Calculations on bismuth tetratitanate (201) with a gold(111) overlayer with r²SCAN+rVV10 yield a minimum atom–atom distance between film and substrate of 2.26 angstrom and a dipole potential step across the interface of 0.226 eV. Calculations on TlSmMo2O8 in Pbcn with r2SCAN meta-GGA yield a ΔH<sub>f</sub> of -2.44 eV per atom. With r2SCAN meta-GGA, we obtain for Cs2 Ga1 H6 Mn1 in P-3m1, #164 an effective mass of electrons of 1.50 m0. Calculations on Sr3Ca4Sn3N2 in Cmmm with r2SCAN meta-GGA yield a mean atoms-in-molecules (AIM) basin volume for Sr of 20.0 Å³, a mean atoms-in-molecules (AIM) basin volume for Ca of 15.6 Å³, a mean atoms-in-molecules (AIM) basin volume for Sn of 50.5 Å³ and a mean atoms-in-molecules (AIM) basin volume for N of 21.1 Å³. Calculations on Ti5Sb3 in P63/mcm with r2SCAN meta-GGA yield a density of electronic states at ε<sub>F</sub> of 0.69 per eV per atom. Calculations on Cr1 Ni1 Pt2 in I-4m2, #119 with DFT-LDA yield a density of states N(E) averaged over approximately E<sub>F</sub> ± 0.4 eV of 1.230 states/eV per atom and a largest atomic spin magnetic moment of 1.836 Bohr magnetons. Calculations on Pd4P in I41/a with r2SCAN meta-GGA yield a Fermi-level DOS projected onto Pd 4d orbitals (per eV per Pd atom) of 0.29 and a Fermi-level DOS projected onto P 3p orbitals (per eV per P atom) of 0.38. Calculations on Ba1 I6 K2 Sr1 in R3, #146 with r²SCAN+rVV10 yield a shortest Sr–I bond length of 3.26 angstrom, a shortest Ba–I bond length of 3.40 angstrom and a shortest K–I bond length of 3.44 angstrom. With r2SCAN meta-GGA, we obtain for As2 Ni8 P1 in Immm, #71 a mean atomic volume of 11.4 Å3/atom. With HISS, we obtain for Mg1 N2 V1 in R-3m, #166 (ferromagnetic (11-20) planes stacked antiferromagnetically) (remark: doubtful: the run may have ended in a false, metastable or unconverged electronic or spin state) a calculated E<sub>g</sub> of 1.17 eV. Calculations on Ir4 La2 Si3 Zn1 in P-4m2, #115 with r2SCAN meta-GGA yield a Fermi-level DOS projected onto La 5d orbitals (per eV per La atom) of 0.89, a Fermi-level DOS projected onto La 4f orbitals (per eV per La atom) of 0.11, a Fermi-level DOS projected onto Ir 5d orbitals (per eV per Ir atom) of 0.45, a Fermi-level DOS projected onto Zn 3d orbitals (per eV per Zn atom) of 0.022 and a Fermi-level DOS projected onto Si 3p orbitals (per eV per Si atom) of 0.51. With r2SCAN meta-GGA, we obtain for Al5 As2 P1 Se3 in Pmm2, #25 an effective mass of holes in the a direction of 0.39 m0 and a m*<sub>h</sub>,∥c of 4.4 m0. Calculations on a Se vacancy defect in Y<sub>2</sub>MgSe<sub>4</sub> spinel (under the most favorable growth conditions for the defect) with r²SCAN+rVV10 with HSE06 band edges (remark: further charges may be stable) yield a formation energy (charge +2, Fermi level at VBM) of -1.44 eV, a formation energy (charge +1, Fermi level at VBM) of 0.34 eV and a formation energy (charge 0, Fermi level at VBM) of 2.41 eV. With r2SCAN meta-GGA, we obtain for Co1 Cr1 Nb1 in Imma, #74 a reflectance at 450 nm of 60 %, a reflectance at 550 nm of 62 %, a reflectance at 633 nm of 62 % and a reflectance at 650 nm of 61 %. Calculations on Cs(BF4)2 in C2/m with r²SCAN shifted to the HSE06 gap yield a calculated absorption onset energy minus bandgap of 0.07 eV, a photon energy at which the direct absorption coefficient reaches 10 μm⁻¹ of 2.89 eV, a direct-transition absorption coefficient α(589 nm) of 0.00 per μm and an ideal solar cell efficiency for a 0.5 μm thick absorber with direct absorption only of 7.0 %. Calculations on Sb1 Se1 Y2 in R-3m, #166 with PET-OMat-S (machine-learned potential) (remark: without LO-TO splitting) yield a highest Γ-point phonon frequency of 181 cm⁻¹. With HSE06 hybrid DFT, we obtain for C4 Na2 Ni1 in C2/m, #12 a ΔH<sub>f</sub> of 0.32 eV per atom. With AM05, we obtain for Li1 P1 Sr1 in P-6m2, #187 (+1.2% isotropic strain within the (11-20) plane) a lowest zone-centre optic mode frequency (negative when imaginary) of 120.0 cm⁻¹. Calculations on As2 Ba5 O1 Se1 in Cmc2<sub>1</sub>, #36 with r²SCAN+rVV10 yield a shortest Ba–O bond length of 2.43 angstrom, a shortest Ba–Se bond length of 3.20 angstrom and a shortest Ba–As bond length of 3.31 angstrom. Calculations on Cs1 H3 O8 Se2 in P2<sub>1</sub>/c, #14 with r2SCAN meta-GGA yield a second-order elastic constant C<sub>11</sub> of 24.1 GPa, a second-order elastic constant C<sub>12</sub> of 9.2 GPa, a second-order elastic constant C<sub>13</sub> of 5.2 GPa, a second-order elastic constant C<sub>22</sub> of 32.1 GPa, a second-order elastic constant C<sub>23</sub> of 8.1 GPa and a second-order elastic constant C<sub>33</sub> of 27.4 GPa. With r2SCAN meta-GGA, we obtain for As3 Ge1 Sc4 in Cmmm, #65 (spin-orbit: if heavy) a minimum over directions of the phonon-limited resistivity ρ at 300 K (r2SCAN, with SOC correction if any) of 22.26 micro-ohm cm, a r2SCAN electrical resistivity anisotropy ratio (max/min, including any SOC correction) of 1.23, a ρ<sub>ph</sub>(77 K) from Ziman's formula (r2SCAN, with any SOC correction) of 3.44 micro-ohm cm, a (1/ρ)(dρ/dT) of the phonon-limited resistivity at 300 K in r2SCAN with any SOC correction of 0.373 % per K, an electron Drude lifetime τ<sub>D</sub> at T = 300 K from r2SCAN, with spin–orbit correction if any of 18.3 fs and a r2SCAN plasma energy including any spin-orbit correction of 3.25 eV. Calculations on As1 Au1 Cs2 in Cmcm, #63 with PBEsol+D3+SOC yield an effective mass of electrons of 0.43 m0. Calculations on holes in Cd1 P1 Sb1 Sn1 in Cc, #9 with HSE06 + SOC yield a thermoelectric power at 900 K and a carrier density of 1e+18 cm⁻³ of 272 μV/K, a thermoelectric power at 900 K and a carrier density of 1e+19 cm⁻³ of 397 μV/K, a thermoelectric power at 900 K and a carrier density of 1e+20 cm⁻³ of 227 μV/K and a thermoelectric power at 900 K and a carrier density of 1e+21 cm⁻³ of 98 μV/K. Calculations on the (11-20) Al5 Bi1 Sb4 surface in R3m, #160 with r²SCAN+rVV10 yield a surface ionisation energy of 4.95 eV. With r2SCAN meta-GGA, we obtain for NiAs-type RhBi in P6<sub>3</sub>/mmc, #194 a N(E<sub>F</sub>) with SOC of 0.63 per eV per atom. Calculations on S-site Si in cubic zinc sulphide with HSE06 hybrid DFT yield an emission bandwidth at 300 K for hole capture by a center of charge -1 of 0.38 eV. With HSE06 hybrid DFT, we obtain for the (10-2) surface of CuNb3O8 in P21/c (ending in O over CuO, from the bulk band edges) a CBM depth below vacuum of 5.34 eV. Calculations on lithium orthoniobate (100) with a copper(100) overlayer with r²SCAN+rVV10 (remark: this method failed a lab check: work of separation) yield a work of separation of 0.685 J/m². Calculations on electron transport in Ag1 Hg2 In1 S4 in Cm, #8 with HSE06 + SOC yield a peak τ-scaled power factor σS²/τ at 300 K of 1.3 ×10¹⁰ W/(m K² s), a peak τ-scaled power factor σS²/τ at 600 K of 3.5 ×10¹⁰ W/(m K² s) and a peak τ-scaled power factor σS²/τ at 900 K of 6.4 ×10¹⁰ W/(m K² s). Calculations on Zr6C3ON2 in C2/m with r2SCAN meta-GGA yield a mean atoms-in-molecules (AIM) basin volume for Zr of 11.7 Å³, a mean atoms-in-molecules (AIM) basin volume for C of 14.2 Å³, a mean atoms-in-molecules (AIM) basin volume for O of 12.2 Å³ and a mean atoms-in-molecules (AIM) basin volume for N of 13.2 Å³. Calculations on beta-zirconium monosilicide with HSE06 + SOC yield a thermoelectric power of the undoped crystal at 300 K with density-of-states scattering of -3 μV/K, a thermoelectric power of the undoped crystal at 600 K with density-of-states scattering of -7 μV/K and a thermoelectric power of the undoped crystal at 900 K with density-of-states scattering of -11 μV/K. With r2SCAN meta-GGA, we obtain for AgMo<sub>6</sub>Se<sub>8</sub> Chevrel phase a G of 12.2 GPa, a Young modulus of 34.0 GPa, a Poisson's coefficient ν of 0.39, a density ρ of 6.93 g/cm^3, a bulk modulus −V(∂P/∂V) of 47.5 GPa and an elastic anisotropy index Aᵁ of 12.